Formula	Symmetry	System	Method	Harmonic heat capacity at 298 K by r2SCAN [J/(mol K)]
MoNiB2	Pnma, orthorhombic	element: Ni	r²SCAN, harmonic, at constant volume	72.0